First-principles data

Formula  Symmetry  System  Functional  Remark  Result
film of Li(110) on ZrRh₃(110), fit 2  -  -  r2SCAN+rVV10  -  work of separation 2.77 J m-2; minimum interfacial distance 2.45 Å; contact potential difference Φ(Li) − Φ(ZrRh₃) -1.10 eV
TiNb₂N  P4/nmm, No. 129  using the HfNb₂N cell parameters  DFT (PBEsol)  without LO-TO splitting  highest optical phonon frequency at Γ 621 cm⁻¹